With PBEsol, we obtain for Zr8Cr (I4/mmm) a unit cell volume (Z = 2) of 373.8 Å³ and a volume per atom of 20.77 Å³.
With r2SCAN+rVV10, we obtain for CaMn2Sb2 (P-3m1) a unit cell volume (5 atoms) of 129.8 Å³.